DFT results

K7(O2)6Cl [R-3] by r2SCAN -> energy above the convex hull 42 meV per atom, crystal binding energy relative to isolated atoms 3.10 eV per atom, ρ 2.41 g/cc
VTiAt6 [P-31m] by r2SCAN+rVV10 -> energy above the convex hull 0.0 meV per atom, ρ 7.39 g/cc, DFT+SOC formation energy -0.488 eV per atom